HSE06 hybrid DFT predicts that Cr4Zn2CP in P-3m1, no. 164 (remark: doubtful: it relaxed to a cell whose proportions differ from the given one's by over 8%) has a total magnetic moment per atom of 1.33 Bohr magnetons per atom.
r2SCAN+U gives K2ScCrO4 in P2/m, no. 10 a total magnetic moment per atom of 0.00 Bohr magnetons per atom.
DFT (PBEsol) predicts that Gd3ScO in Pm-3m, no. 221 ((001) biaxial strain, ε = +2.4%) (remark: not the ground state) has a total magnetic moment per atom of 4.33 Bohr magnetons per atom.
r2SCAN meta-GGA predicts that Eu2OCl3 in C2/m has a total magnetic moment per atom of 2.17 Bohr magnetons per atom.
r2SCAN meta-GGA gives BaCu6P2 in P4/mmm, no. 123 a total magnetic moment per atom of 0.00 Bohr magnetons per atom.
r2SCAN meta-GGA predicts that SrCo2Ga2 in I4/mmm, no. 139 has a total magnetic moment per atom of 0.00 Bohr magnetons per atom.
r2SCAN+U+rVV10 gives Cr(SO4)2Cl in C2/m, no. 12 a total magnetic moment per atom of 0.06 Bohr magnetons per atom.
r2SCAN+D3(BJ)-ATM gives La6IrO12 in R-3, no. 148 (+2.4% [0001] uniaxial strain, lateral dimensions fixed) a total magnetic moment per atom of 0.16 Bohr magnetons per atom.